r2SCAN+rVV10 predicts that AuCs4IBr2 (P2/m) has an effective hole mass parallel to b of 2.6 m_0, a hole mass m_h at 8 degrees from [10−1] of 9.8 m_0 and a hole mass m_h at 8 degrees from [101] of 27 m_0. TM predicts that PtNiRuV (Pmmm) has a density of states within about 0.4 eV of the Fermi energy of 0.961 states/eV per atom.